Calculated properties

When monoclinic Au2BaO16S4 (space group C2/m) is calculated with r2SCAN shifted to the HSE06 gap, the static refractive index n(0) is 1.77, the ion-clamped dielectric constant is 3.12, the n(589 nm) is 1.83, the long-wavelength Δn is 0.259, the birefringence (λ = 589 nm) is 0.322 and the Abbe number is 15.
We ran r2SCAN shifted to the HSE06 gap on monoclinic AuO8PtS2 (space group C2/m) and found that its static refractive index n(0) is 2.01, its ion-clamped dielectric constant is 4.03, its long-wavelength Δn is 0.097, its birefringence (λ = 589 nm) is 1.138 and its lowest photon energy with direct absorption coefficient α_dir ≥ 1 μm⁻¹ is 1.91 eV.
We ran r2SCAN shifted to the HSE06 gap on orthorhombic AgF4Fr2 (space group Cmce) and found that its static refractive index n(0) is 1.74, its ion-clamped dielectric constant is 3.01, its n(589 nm) is 1.84, its long-wavelength Δn is 0.078, its birefringence (λ = 589 nm) is 0.185 and its lowest photon energy with direct absorption coefficient α_dir ≥ 1 μm⁻¹ is 3.00 eV.
We ran r2SCAN+U shifted to the HSE06 gap on trigonal Cl6LiPbV (space group P312) and found that its static refractive index n(0) is 1.92, its ion-clamped dielectric constant is 3.70, its n(589 nm) is 1.99, its long-wavelength Δn is 0.013, its birefringence (λ = 589 nm) is 0.015 and its Abbe number is 18.
We ran r2SCAN+rVV10 shifted to the HSE06 gap on monoclinic F8OSb2 (space group P2/c) and found that its static refractive index n(0) is 1.54, its ion-clamped dielectric constant is 2.38, its n(589 nm) is 1.56, its long-wavelength Δn is 0.043, its birefringence (λ = 589 nm) is 0.048 and its Abbe number is 48.
When cubic strontium metagermanate (SrGeO3) (space group Pm-3m) is calculated with r2SCAN shifted to the HSE06 gap, the static refractive index n(0) is 1.98, the ion-clamped dielectric constant is 3.91, the n(589 nm) is 2.04, the lowest photon energy with direct absorption coefficient α_dir ≥ 1 μm⁻¹ is 2.75 eV, the calculated E_onset − Eg is 0.74 eV and the lowest photon energy with direct absorption coefficient α_dir ≥ 10 μm⁻¹ is 5.68 eV.
We ran r2SCAN+U shifted to the HSE06 gap on tetragonal Co2F6Fe (space group P42/mnm) and found that its static refractive index n(0) is 1.55, its ion-clamped dielectric constant is 2.39, its n(589 nm) is 1.56, its long-wavelength Δn is 0.014, its birefringence (λ = 589 nm) is 0.014 and its Abbe number is 62.
We ran r2SCAN shifted to the HSE06 gap on rhombohedral CaCs6F8 (space group R-3) and found that its static refractive index n(0) is 1.53, its ion-clamped dielectric constant is 2.33, its n(589 nm) is 1.54, its long-wavelength Δn is 0.004, its birefringence (λ = 589 nm) is 0.005 and its Abbe number is 75.
When Mg5ZnCl12 (space group C2/m) is calculated with r2SCAN+rVV10 shifted to the HSE06 gap, the static refractive index n(0) is 1.73, the ion-clamped dielectric constant is 2.99, the n(589 nm) is 1.75, the long-wavelength Δn is 0.027, the birefringence (λ = 589 nm) is 0.029 and the Abbe number is 52.
We ran r2SCAN shifted to the HSE06 gap on SrCdTc2O8 (space group I-4) and found that its static refractive index n(0) is 2.31, its ion-clamped dielectric constant is 5.35, its n(589 nm) is 2.58, its long-wavelength Δn is 0.021, its birefringence (λ = 589 nm) is 0.419 and its lowest photon energy with direct absorption coefficient α_dir ≥ 1 μm⁻¹ is 1.64 eV.
When triclinic Li2Mo3S4 (space group P1) is calculated with r2SCAN shifted to the HSE06 gap, the static refractive index n(0) is 3.32, the ion-clamped dielectric constant is 11.0, the n(589 nm) is 3.91, the long-wavelength Δn is 0.068, the birefringence (λ = 589 nm) is 0.144 and the lowest photon energy with direct absorption coefficient α_dir ≥ 1 μm⁻¹ is 2.29 eV.
When monoclinic Br3H2Tl (space group C2/c) is calculated with r2SCAN+rVV10 shifted to the HSE06 gap, the static refractive index n(0) is 2.02, the ion-clamped dielectric constant is 4.10, the n(589 nm) is 2.09, the long-wavelength Δn is 0.266, the birefringence (λ = 589 nm) is 0.294 and the Abbe number is 21.
When monoclinic C13H16O4S (space group P21) is calculated with r2SCAN+rVV10 shifted to the HSE06 gap, the static refractive index n(0) is 1.71, the ion-clamped dielectric constant is 2.92, the n(589 nm) is 1.75, the long-wavelength Δn is 0.154, the birefringence (λ = 589 nm) is 0.176 and the Abbe number is 27.
When monoclinic Cl4CsOTa (space group C2) is calculated with r2SCAN+rVV10 shifted to the HSE06 gap, the static refractive index n(0) is 1.91, the ion-clamped dielectric constant is 3.64, the n(589 nm) is 1.96, the long-wavelength Δn is 0.061, the birefringence (λ = 589 nm) is 0.073 and the Abbe number is 22.
We ran r2SCAN+rVV10 shifted to the HSE06 gap on tetragonal C6H2Ag2N2O4 (space group P43) and found that its static refractive index n(0) is 2.00, its ion-clamped dielectric constant is 3.99, its n(589 nm) is 2.08, its long-wavelength Δn is 0.248, its birefringence (λ = 589 nm) is 0.292 and its Abbe number is 14.
We ran r2SCAN shifted to the HSE06 gap on cubic CaCl8Li6 (space group Fm-3m) and found that its static refractive index n(0) is 1.71, its ion-clamped dielectric constant is 2.91, its n(589 nm) is 1.73, its Abbe number is 49, its lowest photon energy with direct absorption coefficient α_dir ≥ 1 μm⁻¹ is 7.40 eV and its calculated E_onset − Eg is 0.01 eV.
We ran r2SCAN shifted to the HSE06 gap on laurionite-type strontium hydroxide iodide and found that its static refractive index n(0) is 1.87, its ion-clamped dielectric constant is 3.50, its n(589 nm) is 1.92, its long-wavelength Δn is 0.043, its birefringence (λ = 589 nm) is 0.050 and its Abbe number is 28.
We ran r2SCAN+rVV10 shifted to the HSE06 gap on tetragonal thallium monoselenide and found that its static refractive index n(0) is 3.30, its ion-clamped dielectric constant is 10.9, its n(589 nm) is 3.96, its long-wavelength Δn is 0.182, its birefringence (λ = 589 nm) is 0.495 and its lowest photon energy with direct absorption coefficient α_dir ≥ 1 μm⁻¹ is 1.34 eV. When it is measured, the electronic permittivity is 12.
When rhombohedral Br8CdRb3Tl3 (space group R-3m) is calculated with r2SCAN+rVV10 shifted to the HSE06 gap, the static refractive index n(0) is 1.83, the ion-clamped dielectric constant is 3.34, the n(589 nm) is 1.88, the long-wavelength Δn is 0.024, the birefringence (λ = 589 nm) is 0.029 and the Abbe number is 22.
When LaNbRh2Bi2 (space group Pmn21) is calculated with r2SCAN shifted to the HSE06 gap, the static refractive index n(0) is 4.35, the ion-clamped dielectric constant is 18.9, the n(589 nm) is 5.99, the long-wavelength Δn is 0.118, the birefringence (λ = 589 nm) is 0.460 and the lowest photon energy with direct absorption coefficient α_dir ≥ 1 μm⁻¹ is 1.28 eV.
When triclinic C10H12ClCuNO4 (space group P-1) is calculated with r2SCAN+rVV10 shifted to the HSE06 gap, the static refractive index n(0) is 1.65, the ion-clamped dielectric constant is 2.72, the n(589 nm) is 1.67, the long-wavelength Δn is 0.135, the birefringence (λ = 589 nm) is 0.143 and the Abbe number is 45.
When monoclinic FeMn3O8Rb (space group Cm) is calculated with r2SCAN+U shifted to the HSE06 gap, the static refractive index n(0) is 2.42, the ion-clamped dielectric constant is 5.85, the n(589 nm) is 2.59, the long-wavelength Δn is 0.174, the birefringence (λ = 589 nm) is 0.189 and the lowest photon energy with direct absorption coefficient α_dir ≥ 1 μm⁻¹ is 2.92 eV.
When orthorhombic Ag2Cl4CuLi (space group Pmn21) is calculated with r2SCAN shifted to the HSE06 gap, the static refractive index n(0) is 1.81, the ion-clamped dielectric constant is 3.28, the n(589 nm) is 1.86, the long-wavelength Δn is 0.032, the birefringence (λ = 589 nm) is 0.039 and the Abbe number is 18.
We ran r2SCAN+U+rVV10 shifted to the HSE06 gap on monoclinic Cl6LiMoTl (space group C2) and found that its static refractive index n(0) is 2.08, its ion-clamped dielectric constant is 4.32, its n(589 nm) is 1.96, its long-wavelength Δn is 0.215, its birefringence (λ = 589 nm) is 0.169 and its lowest photon energy with direct absorption coefficient α_dir ≥ 1 μm⁻¹ is 1.32 eV.